| Compound | Symmetry | Case | Functional | Remark | Result | measured |
|---|---|---|---|---|---|---|
| Mn2Co | C2/m | - | r2SCAN | - | log moment slope with log volume 0.75; hydrostatic bulk modulus 114 GPa | - |
| GaAlBi$_{2}$ | I$\bar{4}$2d, no. 122 | - | PET-MAD-S 1.6 (machine-learned potential) | - | shear modulus (Hill average) 23.48 GPa; Young's modulus (Hill average) 59.73 GPa; elastic constant C11 64.30 GPa; elastic constant C12 33.62 GPa; elastic constant C13 33.34 GPa; elastic constant C33 63.57 GPa | - |
| cubic HfC (100)/cubic ScN (100) interface | - | - | r2SCAN+rVV10 | - | shortest distance across 2.26 Å; interface dipole 0.74 eV | - |
| Hf$_{2}$TaC$_{2}$ | C2/c, no. 15 | - | r2SCAN | - | states at Fermi level with spin-orbit coupling 0.32 per eV per atom; cohesive energy with spin-orbit coupling 7.78 eV/atom | - |
| 1T-zirconium disulfide | - | - | r2SCAN + spin-orbit coupling | The undoped crystal's own electrons and holes change the coefficient by 10 μV/K or more up to 10¹⁸ per cm³ at 900 K, and the second set's often at heavier doping and lower temperature too. Those values hang on the gap, and on giving electrons and holes the same relaxation time. r2SCAN usually makes a gap too narrow. HSE06 gives these bands a gap of 1.66 eV | undoped Seebeck coefficient with scattering by density of states (600 K) 213 μV/K; undoped Seebeck coefficient with scattering by density of states (900 K) 209 μV/K | - |
| NiTcBr$_{6}$ | P$\bar{3}$1m, no. 162 | point defect $\mathrm{Br_{i}}$ (q = 0), cell size N$_{atoms}$ = 24 | r2SCAN+rVV10 | doubtful: the run may have ended in a false, metastable or unconverged electronic or spin state | largest spin moment on one atom 1.453 μB | - |
| Na$_{3}$Mg$_{2}$P$_{5}$O$_{16}$ | P2/c, no. 13 | - | r2SCAN | - | nearest neighbours (P–O) 1.49 Å; nearest neighbours (Mg–O) 2.03 Å; nearest neighbours (Na–O) 2.32 Å | - |
| cerium monosulfide | Fm$\bar{3}$m, no. 225 | - | r2SCAN | - | unscreened plasma energy of free electrons 3.82 eV; lowest plasmon 3.11 eV; width of clear window above plasmon 0.00 eV; plasmonic quality −ε1/ε2 at 633 nm 0.21; sunlight absorbed by an opaque piece 43 %; daylight through a 10 nm film 53 % | plasma energy 4.83 eV (single crystal, unscreened, from low-energy Drude fit, reflectivity) |